Calculated properties

Q: What does r2SCAN with HSE06 band edges give for a sodium-on-cadmium antisite defect in Cd2Na14O9 (space group P-3, No. 147) (remark: further charges may be stable)?
A: The transition level above valence band (0/-1) is 1.55 eV and the transition level below conduction band (0/-1) is 1.34 eV.

Q: What does r2SCAN+rVV10 give for Cu2LiPSe4 (space group Pmn2_1, No. 31)?
A: The energy of formation is -0.43 eV/atom.

Task: estimate the DFT (r2SCAN) result for Ag3O8P2Rh (space group C2/m, No. 12) (remark: has imaginary modes).
Answer: electronic permittivity 4.57, refractive index 2.14, birefringence 0.067, reflectance below the gap 0.132, electronic polarisability 21.6 Å³ per formula unit and highest polar longitudinal frequency 1111 cm-1

Task: estimate the r2SCAN, for the best-conducting or the mean polarisation result for K2C6F (space group P-3m1).
Answer: energy of the lowest plasmon for the best-conducting or the mean polarisation 2.70 eV

Q: What does DFT (r2SCAN) give for CuMg5 (space group P-62m, No. 189)?
A: The density of states within about 0.2 eV of the Fermi level is 0.262 states/eV per atom, the Drude plasma energy (mean over directions) is 6.255 eV, the Drude plasma energy (in the basal plane) is 6.067 eV, the Drude plasma energy (along c) is 6.614 eV, the resistivity times mean free path, ρλ (mean over directions) is 13.41 10⁻¹⁶ Ω m² and the resistivity times mean free path, ρλ (in the basal plane) is 14.01 10⁻¹⁶ Ω m².

Q: What does DFT (r2SCAN) give for InLa5S8 (space group I-4, No. 82)?
A: The strongest infrared line is 182 cm-1, the strongest infrared line's intensity is 2451 km/mol, the total infrared intensity is 8571 km/mol and the highest polar longitudinal frequency is 296 cm-1.

Task: estimate the hybrid DFT (HSE06) result for the B2C2Mg (001) surface (space group Cmce, No. 64) (terminated by half a plane of Mg, with BC3, B6C2 and BC3 beneath, from the bulk band edges).
Answer: surface electron affinity 1.85 eV

Q: What does r2SCAN+SOC give for holes in Tm2CdGe2 (space group P4/mbm) (remark: The undoped crystal's own electrons and holes change the coefficient by 10 μV/K or more up to 10²¹ per cm³ at 300 K, up to 10²¹ at 600 K and up to 10²¹ at 900 K, and the second set's often at heavier doping and lower temperature too. Those values, of which some even have their sign reversed, hang on the overlap, and on giving electrons and holes the same relaxation time. r2SCAN can close a real gap. In the DFT code and without spin-orbit coupling, HSE06 gives these bands no gap)?
A: The Seebeck coefficient at 600 K (doping 1e+18 per cm³) is 3 μV/K, the Seebeck coefficient at 600 K (doping 1e+19 per cm³) is 3 μV/K, the Seebeck coefficient at 600 K (doping 1e+20 per cm³) is 2 μV/K and the Seebeck coefficient at 600 K (doping 1e+21 per cm³) is 4 μV/K.

Task: estimate the DFT (r2SCAN) result for LaAl3(BO3)4 (space group R32) (at 600 K).
Answer: lattice thermal conductivity (a) 5.2 W/(m K), lattice thermal conductivity (b) 5.2 W/(m K) and lattice thermal conductivity (c) 4.4 W/(m K)

Task: estimate the DFT (r2SCAN) result for TiVSb (space group Pmmn).
Answer: density 6.82 g/cm³

Task: estimate the PET-MAD-S 1.6 (machine-learned potential) result for Fr4MgP2 (space group R-3m).
Answer: lowest optical phonon at the zone centre (negative if imaginary) 23.79 cm⁻¹

Q: What does DFT (PBEsol) give for Al2S2Se (space group I41md)?
A: The mean electronic relative permittivity is 4.910, the long-wavelength refractive index (mean over directions) is 2.216 and the birefringence (extraordinary less ordinary index) is -0.057.

Q: What does r2SCAN+rVV10 give for Se5Ti (space group Cmcm, No. 63) (at 300 K)?
A: The median speed (heat carriers along the best direction) is 1.7 km/s and the median lifetime (heat carriers along the best direction) is 8.2 ps.

Task: estimate the DFT (r2SCAN) result for Ga3AlO6 (space group P-1) (at 300 K).
Answer: lattice thermal conductivity (a) 17 W/(m K), lattice thermal conductivity (b) 14 W/(m K) and lattice thermal conductivity (c) 17 W/(m K)

Task: estimate the DFT (r2SCAN) result for Pd5GeBi (space group P4/mmm).
Answer: shear modulus 39.0 GPa, Young's modulus 107 GPa, Poisson ratio 0.38, density 11.5 g/cm³, hydrostatic bulk modulus 146 GPa and universal anisotropy index 0.50

Q: What does B3LYP give for hexagonal graphite (carbon) (remark: it relaxed far from the starting structure)?
A: The lattice constant a is 2.456 Å and the lattice constant c is 12.275 Å.
When C (P63/mmc) is measured, a = 2.47, c = 6.724 Å (2H graphite, X-ray powder diffraction).